DFT results

Crystal & Symmetry & Case & Method & Remark & Result \\
\hline
amorphous Hf83Lu12Al5 oxynitride with 50% N & - & - & r²SCAN+rVV10 & a learned potential made the glass & Cahill–Pohl κ$_{min}$ at 300 K 0.89 W/mK; high-temperature limit of the Cahill-Pohl minimum thermal conductivity 0.98 W/mK; P-wave velocity V$_P$ 4.80 km/s; transverse acoustic velocity 2.49 km/s \\
CsSnTlCl$_6$ & P312 & - & DFT (r2SCAN) & - & average electron effective mass 2.29 m_0 \\
MgHg3S4 & P-43m & F on S's site, in the growth that favours it most & r²SCAN+rVV10 with HSE06 band edges & - & defect formation energy with E$_F$ halfway between the VBM and CBM 1.05 eV \\
LiMg$_5$B$_{10}$C$_2$ & Amm2 & - & DFT (r2SCAN) & - & cell volume per atom 9.0 A^3/atom \\
K$_2$CN$_2$ & C2/m & - & DFT (r2SCAN) & - & mean K on-site force constant 42 N/m; mean C on-site force constant 833 N/m; mean N on-site force constant 445 N/m \\
BaAg$_2$Mn(AsO$_4$)$_2$ & P-3 & - & r²SCAN+rVV10 & - & density 5.94 g/cc; formation energy ΔE$_{cp}$ relative to the most competing phases 80 meV/atom; cohesion energy 4.56 eV atom⁻¹ \\
ZrRh$_2$ & P6$_3$/mmc & - & DFT (r2SCAN) & - & N(E$_F$) 0.52 per eV per atom \\
Sc$_3$Hf$_4$TiN$_8$ & R-3m & - & DFT (r2SCAN) & - & second-order elastic constant C$_{11}$ 498 GPa; second-order elastic constant C$_{12}$ 122 GPa; second-order elastic constant C$_{13}$ 131 GPa; second-order elastic constant C$_{33}$ 477 GPa; second-order elastic constant C$_{44}$ 192 GPa; second-order elastic constant C$_{14}$ -12.1 GPa \\
CmBr$_2$Cl & Pm & - & r²SCAN+rVV10 & - & size of the spin moment μ$_S$ per curium atom with spin-orbit interaction included 6.62 μB \\
La3CrTi3O12 & P1 & - & r²SCAN+U & - & EFG tensor eigenvalue V$_{zz}$ for Cr -0.141 ×10²¹ V/m²; asymmetry parameter η of the Cr EFG tensor 0.74; magnitude of the Cr quadrupole coupling constant 0.512 MHz; max. NQR freq. (Cr) 0.279 MHz \\
Mn2Co8Al3In3 & Pm & - & SevenNet-0 (machine-learned potential) & - & enthalpy of formation -0.17 eV atom⁻¹ \\
Ag$_{12}$Zn$_3$Sn & P4/mmm & - & DFT (r2SCAN) & metallic, and in good metals electrons carry most of the heat & ratio of bulk to shear moduli (K/G) 3.86; longitudinal sound velocity 3.70 km/s; shear-wave speed c$_s$ 1.62 km/s; mean sound speed 1.83 km/s; Θ$_D$ 212 K; lower limit of lattice thermal conductivity 0.58 W/mK \\